We ran r2SCAN meta-GGA on Ba₂Au₂Sn (C2/c, No. 15) and found that its Fermi-level DOS including spin-orbit effects is 0.20 per eV per atom.

When the TiAlN₂(001) [rock salt (100)]/CdZnTe₂(001) [zincblende (100)] interface is calculated with r2SCAN+rVV10 (remark: this method failed a lab check: work of separation), the work of separation W_sep is 0.88 J/m^2.

We ran r2SCAN meta-GGA on GdNi₁₂B₆ (R3̄m, No. 166) and found that its ΔE_f is -0.39 eV/atom.

We ran r2SCAN+rVV10 on the LiTaO₃(112̄0)/MnO₂(100) interface and found that its work of separation W_sep is 2.99 J/m^2, its minimum atom–atom distance between film and substrate is 1.88 Å and its interfacial dipole is -1.47 eV.

We ran r2SCAN meta-GGA on PdSnS (P2₁3, No. 198) and found that its single-crystal elastic constant C11 is 184 GPa, its single-crystal elastic constant C12 is 63.4 GPa and its single-crystal elastic constant C44 is 43.6 GPa.

When Ra3SrS4 (Cmmm) is calculated with r2SCAN+rVV10, the main component V_zz of the EFG tensor at Sr is 0.96 ×10²¹ V/m², the quadrupole asymmetry parameter for strontium is 0.12, the modulus of the strontium nuclear quadrupole coupling e²Qq/h is 7.11 MHz and the highest zero-field quadrupole resonance frequency of the Sr nuclei is 1.18 MHz.

We ran r2SCAN meta-GGA on ZnB2O4 (I-4) and found that its V/N is 8.3 Å3/atom.

We ran r2SCAN+rVV10 on CsAuBrCl2 (I4/mmm) and found that its main component V_zz of the EFG tensor at Cs is 1.50 ×10²¹ V/m², its quadrupole asymmetry parameter for cesium is 0.00, its modulus of the cesium nuclear quadrupole coupling e²Qq/h is 0.124 MHz, its highest zero-field quadrupole resonance frequency of the Cs nuclei is 0.027 MHz, its main component V_zz of the EFG tensor at Br is 39.3 ×10²¹ V/m² and its quadrupole asymmetry parameter for bromine is 0.00.

When Pd substituting for Sn in NiAs-type SnCu (25% Pd) is calculated with WC, the DOS near E_F (about ±0.4 eV) is 0.448 states/eV per atom.

We ran r2SCAN meta-GGA on Sr₂Au₄InGa₃ (P4̄m2, No. 115) and found that its modulus of rigidity (G) is 24.5 GPa, its E is 66.3 GPa, its Poisson ratio (ν) is 0.35, its ρ is 9.63 g cm⁻³, its bulk modulus of elasticity is 74.1 GPa and its universal anisotropy index A^U is 0.34.

We ran r2SCAN meta-GGA on Nb₂Pt₉Ga (P4/mmm, No. 123) and found that its Nb 4d projected DOS at the Fermi level (states/eV per Nb atom) is 1.92, its Pt 5d projected DOS at the Fermi level (states/eV per Pt atom) is 0.32, its Ga 4s projected DOS at the Fermi level (states/eV per Ga atom) is 0.025 and its Ga 4p projected DOS at the Fermi level (states/eV per Ga atom) is 0.43.

We ran r2SCAN meta-GGA on a crystalline Ta/amorphous ZrO₂ gate stack (remark: a learned potential made the glass; this method failed its lab check) and found that its eWF is 3.583 eV.